Computed values

PBEsol run on intermetallic La2PdZn4Ga3 (P-4m2), neutral native Zn interstitial, 30-atom cell, from the pure elements finished: formation energy E_f = 1.1 eV
r2SCAN run on strontium gallium sulfide SrGa2S4 (Cccm), neutral Sr monovacancy, Sr-rich finished: formation energy E_f = 8.2 eV
r2SCAN run on intermetallic NbNi2Ir (Pmmn), neutral Nb monovacancy, Nb-rich finished: formation energy E_f = 3.9 eV
OFR2 run on Pd6Sb2P (P31m), neutral Pd monovacancy (12-fold site), 27-atom cell, from the pure elements (remark: doubtful: it includes the strain energy of another functional's geometry) finished: formation energy E_f = 0.7 eV
r2SCAN run on intermetallic Sc3AgAu2 (P4/mmm), neutral Ag monovacancy, Ag-rich finished: formation energy E_f = 1.3 eV
r2SCAN run on CoPt2Cu (P4/mmm), neutral Co vacancy, Co-rich finished: formation energy E_f = 1.1 eV
r2SCAN run on scandium germanide ScGe2 (Cmcm), neutral Ge monovacancy, site 4c at 0 0.75 0.25, Ge-rich finished: formation energy E_f = 1.1 eV
r2SCAN run on zinc-blende BN, neutral N monovacancy, N-rich finished: formation energy E_f = 8.4 eV
OFR2 run on lanthanum iridium nickel phosphide La2Ir3NiP4 (P-4m2), neutral Ir monovacancy (5-fold site), 40-atom cell, from the pure elements (remark: doubtful: it includes the strain energy of another functional's geometry) finished: formation energy E_f = 1.8 eV
vdW-DF-cx run on W4MoS7Se3 (Cm), neutral native W interstitial, 30-atom cell, from the pure elements (remark: doubtful: it includes the strain energy of another functional's geometry) finished: formation energy E_f = 4.1 eV
PBEsol run on ordered AlAs0.2Sb0.8 (Imm2), neutral Sb monovacancy (site 1 of 2), 50-atom cell, from the pure elements finished: formation energy E_f = 3.3 eV
r2SCAN run on intermetallic TbIrIn (P-62m), neutral In monovacancy, In-rich finished: formation energy E_f = 2.4 eV